Simulation summary

DFT-r2SCAN predicts that CdZnSeS [No. 156] has a square root of the c-axis mean-square displacement (MSD) of Cd at 298 K of 0.125 angstrom, a root mean square atomic displacement (Cd, ⊥ c, 298 K) of 0.129 angstrom, a square root of the c-axis mean-square displacement (MSD) of Zn at 298 K of 0.116 angstrom, a root mean square atomic displacement (Zn, ⊥ c, 298 K) of 0.119 angstrom, a square root of the c-axis mean-square displacement (MSD) of Se at 298 K of 0.104 angstrom and a root mean square atomic displacement (Se, ⊥ c, 298 K) of 0.102 angstrom. DFT-PBEsol predicts that VPt [No. 123] (remark: without LO-TO splitting) has a top zone-centre optical mode of 229 cm⁻¹. r²SCAN+rVV10 gives orthorhombic perovskite BaTiO3(100)/GaSb(100) a closest atomic contact across the interface of 3.51 angstrom. DFT-r2SCAN gives Ta3B4 [No. 71] an electron-phonon resistivity at 300 K of 10 micro-ohm cm. DFT-HSE06 predicts that CsAcSe2 [No. 194] has an elastic tensor component C33 of 49.24 GPa, an elastic tensor component C44 of 14.74 GPa, a Hill-averaged Poisson ratio of 0.267, a longitudinal sound speed in the polycrystalline material of 3.072 km s⁻¹, a transverse sound velocity vt of the polycrystalline aggregate of 1.731 km s⁻¹ and a θD^el of 169.4 K. r²SCAN+rVV10 gives Hf4SnS4Se6 [No. 156] (uniaxially strained by +1% along [1-100]) an average lateral strain of -0.207 %. r²SCAN+rVV10 with HSE06 band edges predicts that a F_Se center in Ag2CdSiSe4 [No. 121] has a (+1/0) thermodynamic transition level below the conduction band edge of 0.02 eV. HSE06+SOC predicts that holes in Sr2MgSbAs [Cmc21] has a Seebeck coefficient at 300 K and a carrier concentration of 1e+18 cm⁻³ of 454 uV/K, a Seebeck coefficient at 300 K and a carrier concentration of 1e+19 cm⁻³ of 264 uV/K, a Seebeck coefficient at 300 K and a carrier concentration of 1e+20 cm⁻³ of 116 uV/K and a Seebeck coefficient at 300 K and a carrier concentration of 1e+21 cm⁻³ of 30 uV/K. DFT-r2SCAN gives BaRuO4 [Pnma] a calculated Eg of 1.1 eV. DFT-r2SCAN gives Y2ZrIn3 [No. 123] a product of resistivity and electron mean free path along the least favourable axis of 29.8 ×10⁻¹⁶ Ω m². r²SCAN+rVV10 with HSE06 band edges predicts that a SrHfO3(010)/LaOS(201) junction has a valence band lineup (SrHfO3 measured from LaOS) of -2.70 eV and a conduction band lineup (SrHfO3 measured from LaOS) of 0.524 eV. r²SCAN+rVV10 predicts that LiAt [P63mc] has a formation energy relative to the convex hull of 10 meV/atom, a mass density of 5.09 g/cc and a formation energy E_f calculated with spin–orbit coupling (SOC) of -1.015 eV/atom.